Simulation summary

CaFeN4Ta2 (Cmcm)
functional: DFT (r2SCAN)
DOS at the Fermi level (SOC included): 0.09 per eV per atom
cohesive energy with SOC: 6.20 eV atom⁻¹